First-principles data

1. titanium [Pm-3n]: DFT (PBEsol) cell volume V (8 atoms) 133.5 Å³
2. Pd2Sr3 [R-3]: r2SCAN+rVV10 cell volume (hexagonal axes) 1368 Å³, number of formula units Z 9